DFT results

formula	symmetry	functional	remark	result
MgZn$_{4}$Se$_{2}$Te$_{3}$	I$\bar{4}$m2	GGA-PBEsol	-	cell volume V 529.1 Å³; number of atoms in the cell 20
RbScO2	P63/mmc	r2SCAN+rVV10	-	unit cell volume 115.6 Å³; number of formula units Z 2
Ca$_{4}$N$_{2}$HBr	R$\bar{3}$m	GGA-PBEsol	-	volume of the unit cell (hexagonal axes) 423.8 Å³; number of formula units Z 3
Sc$_{6}$Cu$_{4}$AlIn	Cmmm	GGA-PBEsol	doubtful: it relaxed to a cell whose proportions differ from the given one's by over 8%	unit cell volume 428.4 Å³; number of formula units Z 2
MgP$_{2}$H$_{8}$	P$\bar{3}$m1	DFT-LDA	doubtful: it relaxed to a cell whose proportions differ from the given one's by over 8%	unit cell volume 94.17 Å³; number of atoms in the cell 11
MgAlSb	P3m1	r2SCAN+rVV10	-	volume of the conventional unit cell (78 atoms) 1913 Å³
Ge$_{7}$C	P3m1	GFN1-xTB (tight binding)	-	cell volume V (8 atoms) 172.0 Å³
Sr$_{4}$AlSbO$_{8}$	C2/m	GGA-PBE	-	cell volume 393.2 Å³; number of formula units Z 2
In$_{2}$Ga$_{3}$PSb$_{4}$	R3m	GGA-PBE	-	unit cell volume (hexagonal axes) 920.5 Å³; number of atoms in the cell 30
Mg$_{5}$Si	R$\bar{3}$m	r²SCAN	-	unit cell volume (hexagonal axes, Z = 3) 379.1 Å³
Y$_{2}$Ni$_{8}$SiGe	Immm	PET-OMat-S (machine-learned potential)	-	conventional cell volume 331.3 Å³; number of formula units Z 2
LaYCo$_{2}$Sn$_{2}$C	Cm	r²SCAN	-	unit cell volume (Z = 2) 275.2 Å³; volume per atom 19.66 Å³
Sr$_{2}$PbO$_{4}$	I4/mmm	GGA-PBEsol	-	cell volume V 225.8 Å³; number of atoms in the cell 14; volume per atom 16.13 Å³
MnBO$_{3}$	P2$_{1}$/c	r2SCAN+U	-	unit cell volume 182.0 Å³; number of atoms in the cell 20
Zn4TeSSe2	Pm	Stillinger-Weber (force field)	-	conventional cell volume 188.7 Å³; number of formula units Z 1
Ti$_{2}$O$_{3}$S	P4/nmm	r2SCAN+rVV10	-	volume of the conventional unit cell (12 atoms) 136.9 Å³
LuZrF$_{6}$	Fm$\bar{3}$m	HSE	-	conventional cell volume 612.4 Å³; number of atoms in the cell 32; volume per atom 19.14 Å³
HfTaV$_{4}$	R$\bar{3}$m	PET-MAD-S 1.6 (machine-learned potential)	-	unit cell volume (hexagonal axes, 36 atoms) 562.5 Å³
Al$_{2}$Zr$_{3}$O$_{6}$(BO$_{3}$)$_{2}$	R$\bar{3}$	r²SCAN	-	cell volume V (hexagonal axes, Z = 3) 595.1 Å³
BaGa	Cmcm	r2SCAN+rVV10	-	cell volume (Z = 4) 273.2 Å³
MnFeGaO$_{4}$	Cm	r2SCAN+U	-	cell volume (Z = 4) 305.8 Å³
ScCdAsSe	P3m1	r²SCAN	-	unit cell volume 97.16 Å³; number of formula units Z 1; volume per atom 24.29 Å³
Sm$_{2}$O$_{2}$Te	I4/mmm	PET-OMat-S (machine-learned potential)	-	cell volume (10 atoms) 206.3 Å³; volume per atom 20.63 Å³
Pb$_{7}$Si	R3m	DFT-LDA	-	cell volume V (hexagonal axes, Z = 3) 833.9 Å³; volume per atom 34.75 Å³
sphalerite ZnTe	-	MS2	-	volume of the conventional unit cell 223.0 Å³; number of atoms in the cell 8
Sr3P6O6N8	P-3	r²SCAN	-	conventional cell volume 279.2 Å³; number of formula units Z 1
Cs$_{2}$AgAuS$_{2}$	Pmma	r²SCAN	-	unit-cell volume 405.6 Å³; number of formula units Z 2
TiNi6Al	P4/mmm	r²SCAN	-	unit cell volume 89.28 Å³; number of atoms in the cell 8
Sb$_{4}$AlNAs$_{4}$	I$\bar{4}$	r²SCAN	-	unit cell volume 498.8 Å³; number of formula units Z 2
TiIr2	Pnma	GGA-PBEsol	-	cell volume 171.8 Å³; number of atoms in the cell 12
sodalite-type Ca$_{4}$Al$_{6}$WO$_{16}$	I$\bar{4}$3m	revPBE	-	cell volume V (54 atoms) 864.0 Å³
Cu$_{2}$NiGeS$_{4}$	Fmm2	r²SCAN	-	cell volume (32 atoms) 575.7 Å³